* monoclinic Nb$_2$HfO$_7$ (space group P2$_1$/c): r2SCAN+rVV10 volume 11.8 Å³ per atom
* trigonal ordered InP$_{0.75}$As$_{0.25}$ (space group P3m1), +0.8% [0001] uniaxial strain: GFN1-xTB (tight binding) (remark: without LO-TO splitting) highest zone-center phonon 343 cm⁻¹
* amorphous Si38Sr34La28 oxide: a learned potential density 4.393 g/cm³, number density 64.311 atoms/nm³, mean coordination of the cations 5.868
* monoclinic NiCa$_2$C$_2$ (space group C2/c): r2SCAN mean Bader charge (Ca) 1.36 e, mean Bader charge (Ni) -0.60 e, mean Bader charge (C) -1.05 e